formula; symmetry; case; functional; DOS within ~0.2 eV of EF [states/eV per atom]; energy relative to the unstrained structure [meV per atom]; ⟨σ∥⟩ (tension positive) [GPa]
Ba4Ni; Fdd2; +2% biaxial strain in the (001) plane; r²SCAN; 0.818; 2.134; 0.402